Simulation summary

Formula; Space group; Functional; Volume of the conventional unit cell [Å³]; Number of atoms in the cell
defect chalcopyrite HgGa2Se4; I-4; HSE; 368.3; 14